Calculated properties

r2SCAN meta-GGA run on Ag₂InRh (space group P4/mmm) finished: average Bader volume per Ag atom = 16.7 Å^3, average Bader volume per Rh atom = 18.2 Å^3, average Bader volume per In atom = 16.1 Å^3